First-principles data

formula	space group	system	experiment	functional	remark	result
C₈H₈CdN₆S₂	P2₁/c	neutral carbon vacancy, site 4e at 0.44 0.03 0.09, C-rich	-	r²SCAN+rVV10	-	ΔM_net 0.0 Bohr magnetons
SrPd₂GaGe	P4/nmm	-	-	DFT (r2SCAN)	-	zz component of the Sr electric-field-gradient tensor in its principal axis system 1.34 ×10²¹ V/m²; (Vxx − Vyy)/Vzz at the Sr site 0.00; magnitude of e²qQ/h at the Sr site 9.90 MHz; highest-frequency Sr NQR line 1.65 MHz; zz component of the Ga electric-field-gradient tensor in its principal axis system -2.84 ×10²¹ V/m²; (Vxx − Vyy)/Vzz at the Ga site 0.00
PtPd₅As	P4/mmm	+0.75% biaxial strain in the (001) plane	-	MACE-MPA-0 (machine-learned potential)	-	strain energy Es 0.952 meV/atom; mean in-plane stress σ∥ (positive = tensile) 1.254 GPa
ZrNiZn₄	Pmma	-	-	DFT (r2SCAN)	-	unscreened Drude plasma energy 3.73 eV; minimum unscreened plasma energy over polarizations 2.98 eV; first (lowest) plasmon energy 14.17 eV; localized surface plasmon resonance quality factor −ε1/ε2 at 633 nm 0.03; opaque-surface solar absorptance α_sol 42 %; light transmittance τv of a 10 nm layer 23 %
Zr₂Co₂In	P4/mbm	neutral zirconium vacancy, Zr-rich	-	DFT (r2SCAN)	ends as Co on Zr's site beside a vacancy of Co	formation energy without structural relaxation 4.11 eV; ΔM_net 0.3 Bohr magnetons
MgCd₂Zn₄Te₇	R3m	-	-	hybrid DFT (HSE06)	-	calculated band-gap energy 1.77 eV
C12H22CdCl2N4S2	P-1	-	-	r²SCAN+rVV10	-	me* at 21° from a 1.7 m_0; electron effective mass at 19° from the b axis 3.8 m_0; effective mass of electrons along the ab-plane normal 45 m_0
YLu3Sb2Se2	Cm	-	-	SevenNet-0 (machine-learned potential)	without LO-TO splitting	top zone-centre optical mode 158 cm-1
Mg₃Sc₄Se₈	C2/m	-	-	DFT (r2SCAN)	-	magnetic moment per atom 0.00 μB/atom
K8As2Po	Immm	-	-	r²SCAN+rVV10	-	cell volume per atom 36.0 Å³/atom
Rb3PaO4	P2/c	-	-	hybrid DFT (HSE06)	-	calculated band-gap energy 4.53 eV
Ag₂ScInS₄	I-4	-	-	DFT (r2SCAN)	signs depend on the cell's orientation	lattice contribution to the linear electro-optic coefficient r63 -2.89 pm/V; lattice contribution to the linear electro-optic coefficient r41 -2.76 pm/V; lattice contribution to the linear electro-optic coefficient r13 0.46 pm/V; lattice contribution to the linear electro-optic coefficient r51 0.42 pm/V
ordered GeSe₀.₈₇₅S₀.₁₂₅	P-1	(001) surface plane, terminated by 4 Ge over 4 Se	-	r²SCAN+rVV10	-	cleavage energy per unit area 31.6 meV/Å²; mean of the two principal surface stresses (tension positive) 0.0 N/m
rocksalt CsF	-	-	band gap = 10.0 eV	PBE0	-	calculated band-gap energy 7.99 eV
CaMgBiI	R-3m	-	-	PBEsol+D3	-	formation energy per atom -1.15 eV atom⁻¹
CuZn3Ti4N8	P1	-	-	DFT (r2SCAN)	-	mass per unit volume 4.93 g cm⁻³; decomposition energy (negative if stable) 111 meV/atom; cohesive energy 5.02 eV atom⁻¹
Cu₂Hg₀.₂₅Fe₀.₇₅GeS₄	I-42m	chemically disordered alloy	-	DFT (r2SCAN)	-	formation energy per atom -0.45 eV atom⁻¹
MgHfN₂	R-3m	-1% uniaxial strain along [0001]	-	DFT (PBEsol)	-	strain energy Es 1.332 meV/atom; uniaxial tensile stress (negative in compression) -3.488 GPa
Y12Ni6Pb	Im-3	(111) surface	-	DFT (r2SCAN)	-	surface energy per unit area 1.14 J/m2
SrZrO₃/SrSnO₃ interface grown on SrSnO₃(001)	-	-	-	a dielectric-dependent hybrid + SOC	this method failed a lab check: barrier for electrons	ΔEc (SrSnO₃ relative to SrZrO₃) -1.726 eV
amorphous As36Ga19Se45	-	-	-	r²SCAN+rVV10	a learned potential made the glass	dens. 4.67 g cm⁻³
CuScOS	P4/nmm	-	-	DFT (r2SCAN)	-	energy offset between the first and second valence bands 0.00 eV
PdRh₂Te₆	P-31m	-	-	r²SCAN+rVV10	-	C11 117 GPa; C12 61.4 GPa; C13 37.5 GPa; C33 70.3 GPa; C44 24.3 GPa; C15 6.3 GPa
alpha-LiGaO₂	-	-	LiGaO2 (orthorhombic, Pna21): band gap = 5.6 eV	RS-DDH	-	calculated band-gap energy 6.90 eV
Ba2MgGe2O7	P-421m	-	-	DFT (r2SCAN)	-	E_hull 0.0 meV/atom; cohesive energy 5.39 eV atom⁻¹; mass per unit volume 4.72 g cm⁻³
V₃MoS₈	Cm	at 600 K	-	r²SCAN+rVV10	-	median group velocity of heat-carrying phonons along the direction of highest thermal conductivity 3.3 km/s; median phonon scattering time for heat-carrying modes in the direction of best heat conduction 7.3 ps
LuGa₂	Imma	(103) surface plane, terminated by Lu over 2 Ga	-	DFT (r2SCAN)	-	surface energy per unit area 1.06 J/m2
Sn2Mo2Se3Te5	Cm	at 8 GPa	-	vdW-DF2	-	calculated band-gap energy 0.00 eV
In₂GeS	R-3m	-	-	DFT (r2SCAN)	-	near-Fermi-level density of states (DOS, window half-width ≈ 0.2 eV) 0.387 states/eV per atom; mean magnitude of the group velocity on the Fermi surface 8.243 10⁵ m/s
WSbOF₉	P4/n	-	-	the Bethe-Salpeter equation for an X-ray absorption spectrum (on r²SCAN's bands)	-	BSE absorption cross-section at the first O K-edge peak 4.11 Mb
Li₂Co₃MnO₈	C2/m	-	-	r²SCAN+U	-	formation energy per atom -1.61 eV atom⁻¹
Zn₂GaCr₃Te₈	R-3m	(10-11) surface plane, terminated by a half layer of Cr over Zn	-	r²SCAN+rVV10	-	surface energy per unit area 0.70 J/m2